First-principles data

* Zr5In2C3 (R-3m, no. 166): r2SCAN meta-GGA average imaginary part of the interband relative permittivity (800–2500 nm) 22
* ScPtSi3 (P2/m, no. 10): r2SCAN meta-GGA average imaginary part of the interband relative permittivity (800–2500 nm) 29
* Ta3AuN (Cmcm, no. 63): r2SCAN meta-GGA average imaginary part of the interband relative permittivity (800–2500 nm) 39
* LaPt2Si3 (I4/mmm, no. 139): r2SCAN meta-GGA average imaginary part of the interband relative permittivity (800–2500 nm) 23
* SrCaCuGeSi2 (Fmmm, no. 69): r2SCAN meta-GGA average imaginary part of the interband relative permittivity (800–2500 nm) 12
* Sr2Ca3Si7 (P-62m, no. 189): r2SCAN meta-GGA average imaginary part of the interband relative permittivity (800–2500 nm) 15
* HfRh2 (Cmmm, no. 65): r2SCAN meta-GGA average imaginary part of the interband relative permittivity (800–2500 nm) 35
* Hf3Pd2PtAl3 (P-6, no. 174): r2SCAN meta-GGA average imaginary part of the interband relative permittivity (800–2500 nm) 31